DFT results

1. hexagonal TaB$_2$ (10$\bar{1}$1)/tetragonal CuAl$_2$ (110) junction: r²SCAN+rVV10 separation work 2.47 J m-2, shortest interatomic distance across the interface 2.17 Å, contact potential 0.05 eV